CoNi8 [I4/mmm] | r²SCAN | cell volume (Z = 2): 189.4 Å³